Calculated properties

formula  space group  functional  result
Na1 O7 Se2 Sm1  P2$_1$/c, #14  DFT-r2SCAN  number of electrons in occupied 5d states per Sm atom 1.1; VBM-referenced center of mass of the occupied Sm 5d partial DOS -3.42 eV; number of electrons in occupied 4p states per Se atom 1.8; VBM-referenced center of mass of the occupied Se 4p partial DOS -5.21 eV; number of electrons in occupied 2p states per O atom 4.9; VBM-referenced center of mass of the occupied O 2p partial DOS -2.63 eV
F4 Ga1 In1  C2/c, #15  r²SCAN+rVV10  number of electrons in occupied 5s states per In atom 1.8; VBM-referenced center of mass of the occupied In 5s partial DOS -1.27 eV; number of electrons in occupied 5p states per In atom 0.5; VBM-referenced center of mass of the occupied In 5p partial DOS -3.37 eV; number of electrons in occupied 4s states per Ga atom 0.4; VBM-referenced center of mass of the occupied Ga 4s partial DOS -8.28 eV
FeInNpO6  P42nm  r²SCAN+U  number of electrons in occupied 3d states per Fe atom 5.6; VBM-referenced center of mass of the occupied Fe 3d partial DOS -5.93 eV; number of electrons in occupied 5s states per In atom 0.5; VBM-referenced center of mass of the occupied In 5s partial DOS -5.56 eV; number of electrons in occupied 5p states per In atom 0.7; VBM-referenced center of mass of the occupied In 5p partial DOS -3.66 eV
Hf5Ge2Si2  Cmce  DFT-r2SCAN  number of electrons in occupied 5d states per Hf atom 3.1; centre of gravity of the occupied Hf 5d states with respect to the Fermi energy -2.35 eV; number of electrons in occupied 4s states per Ge atom 1.3; centre of gravity of the occupied Ge 4s states with respect to the Fermi energy -8.94 eV; number of electrons in occupied 4p states per Ge atom 3.0; centre of gravity of the occupied Ge 4p states with respect to the Fermi energy -2.78 eV
Bi2 Ca2 O2 S3  C2/m, #12  DFT-r2SCAN  number of electrons in occupied 3p states per S atom 4.9; VBM-referenced center of mass of the occupied S 3p partial DOS -2.19 eV
Cu1 Ge4 La2 Pt1  Amm2, #38  DFT-r2SCAN  number of electrons in occupied 3d states per Cu atom 9.7; centre of gravity of the occupied Cu 3d states with respect to the Fermi energy -3.65 eV; number of electrons in occupied 4s states per Ge atom 1.4; centre of gravity of the occupied Ge 4s states with respect to the Fermi energy -8.84 eV; number of electrons in occupied 4p states per Ge atom 2.8; centre of gravity of the occupied Ge 4p states with respect to the Fermi energy -3.24 eV
BaCa2Ag3  P4/mmm  DFT-r2SCAN  number of electrons in occupied 5p states per Ba atom 6.0; centre of gravity of the occupied Ba 5p states with respect to the Fermi energy -14.35 eV; number of electrons in occupied 4d states per Ag atom 9.9; centre of gravity of the occupied Ag 4d states with respect to the Fermi energy -4.99 eV
As2 Ge1 Mg1  I$\bar{4}$2d, #122  DFT-r2SCAN  number of electrons in occupied 4s states per Ge atom 1.3; VBM-referenced center of mass of the occupied Ge 4s partial DOS -9.29 eV; number of electrons in occupied 4p states per Ge atom 2.4; number of electrons in occupied 4s states per As atom 1.7; VBM-referenced center of mass of the occupied As 4s partial DOS -10.50 eV; number of electrons in occupied 4p states per As atom 4.0
As1 Mo1 Na1 O6  Pca2$_1$, #29  DFT-r2SCAN  number of electrons in occupied 2p states per O atom 4.8; VBM-referenced center of mass of the occupied O 2p partial DOS -2.20 eV
Ba3 Bi6 Ce2 Th1  C2/m, #12  r²SCAN+rVV10  number of electrons in occupied 5f states per Th atom 0.5; centre of gravity of the occupied Th 5f states with respect to the Fermi energy -0.70 eV; number of electrons in occupied 6s states per Bi atom 1.7; centre of gravity of the occupied Bi 6s states with respect to the Fermi energy -9.83 eV; number of electrons in occupied 6p states per Bi atom 4.1; centre of gravity of the occupied Bi 6p states with respect to the Fermi energy -1.28 eV
Ru2 Ti1 Y1  P4/mmm, #123  DFT-r2SCAN  number of electrons in occupied 4d states per Y atom 2.2; centre of gravity of the occupied Y 4d states with respect to the Fermi energy -2.03 eV; number of electrons in occupied 3d states per Ti atom 2.7; centre of gravity of the occupied Ti 3d states with respect to the Fermi energy -2.15 eV; number of electrons in occupied 4d states per Ru atom 7.4; centre of gravity of the occupied Ru 4d states with respect to the Fermi energy -2.02 eV
C2 Hf4 In1 Si1  P$\bar{6}$m2, #187  DFT-r2SCAN  number of electrons in occupied 5d states per Hf atom 3.0; number of electrons in occupied 5s states per In atom 1.1; centre of gravity of the occupied In 5s states with respect to the Fermi energy -5.54 eV; number of electrons in occupied 5p states per In atom 2.3; centre of gravity of the occupied In 5p states with respect to the Fermi energy -2.69 eV; number of electrons in occupied 3p states per Si atom 2.8